Calculated properties

KCuOsCl6 (C2); r²SCAN+rVV10; hull distance: 70 meV per atom; cohesive energy Ec: 3.42 eV atom⁻¹; calculated density: 3.65 g/cm³; spin-orbit-corrected formation energy per atom: -1.039 eV atom⁻¹